Simulation summary

r2SCAN+rVV10 run on film of Pd (111) on brookite-structured TiO2 (110) finished: interface distance d_int = 1.93 Å
DFT-r2SCAN run on Zr2Ag (P4/nmm, no. 129) finished: shortest Ag–Ag distance = 2.84 Å, shortest Zr–Ag distance = 2.93 Å, shortest Zr–Zr distance = 3.12 Å
DFT-r2SCAN run on ZnBeS2 (I-42d, no. 122) finished: CBM effective mass = 0.41 m_0
r2SCAN+rVV10 run on Ba2AuBi3 (Pmm2, no. 25) finished: CIE 1976 lightness = 72, a* = 1, CIELAB b* (+ yellow, − blue) = 3, metric chroma C*_ab = 3